## monoclinic Ba3Ni2O12P2 (C2/m, #12)
r2SCAN+U results
atomic volume: 14 A^3/atom

## orthorhombic As2CoNi (Pnnm, #58)
DFT (r2SCAN) results
atomic volume: 14 A^3/atom